Calculated properties

r2SCAN gives tetragonal Sc2HfZr4Ti [P4/mmm, No. 123] a states at the Fermi level per eV per atom of its element (Sc 3d) of 0.87, a states at the Fermi level per eV per atom of its element (Hf 5d) of 0.89, a states at the Fermi level per eV per atom of its element (Zr 4d) of 1.30 and a states at the Fermi level per eV per atom of its element (Ti 3d) of 1.10.